DFT results

| Crystal | Space group | System | Theory | Complex binding energy (Hf_In^+ + Mg_Zn^0 → (Hf_In–Mg_Zn)^+, isolated defects minus complex) [eV] |
|---|---|---|---|---|
| ZnGaInO4 | No. 10 | Mg_Zn-Hf_In, ordered alloy | PBE0 | 0.06 |